HgPbSeTe [R3m] was studied in PBE, where its volume of the conventional unit cell (hexagonal axes, 12 atoms) equals 470.8 Å³.

GaTiTaO6 [P42nm] was studied in r2SCAN, where its conventional cell volume (Z = 2) equals 192.2 Å³ and its volume per atom equals 10.68 Å³.